Computed values

r2SCAN+D3(BJ) predicts that Ge4Si5C3 in P3m1 has a unit cell volume (Z = 1) of 201.7 Å³.
hybrid DFT (HSE06) gives Ge3SnS2Se2 in Cmmm a unit cell volume of 355.6 Å³ and a number of formula units Z of 2.
DFT (r2SCAN) gives CdLiN in R3m a unit cell volume (hexagonal axes) of 261.9 Å³ and a number of formula units Z of 6.
DFT-PBEsol gives RuIr in R-3m a unit cell volume (hexagonal axes) of 82.14 Å³ and a number of formula units Z of 3.